First-principles data

Boltzmann equation in r2SCAN+rVV10 predicts that Ag₂Ga₂Te₃Se in C2 (temperature: 450) has a mean lattice thermal conductivity at 450 K by the Boltzmann equation in r2SCAN of 0.67 W/(m K), a lattice thermal conductivity in its worst direction at 450 K by the Boltzmann equation in r2SCAN of 0.62 W/(m K), a ratio of the best direction's lattice thermal conductivity to the worst's at 450 K by the Boltzmann equation in r2SCAN of 1.14, a mean width of the phonons, as a share of their frequency, at 450 K by the Boltzmann equation in r2SCAN of 6.71 % and a share of the lattice thermal conductivity that is tunnelling between modes at 450 K by the Boltzmann equation in r2SCAN of 17.48 %.